Cu$_2$GeTeS$_2$ (Cc, monoclinic)
functional: r2SCAN+rVV10
conventional cell volume: 494.2 Å³
number of formula units Z: 4
volume per atom: 20.59 Å³

Mo$_4$GeC$_2$P (P-6m2, hexagonal)
functional: rVV10
conventional cell volume (8 atoms): 107.3 Å³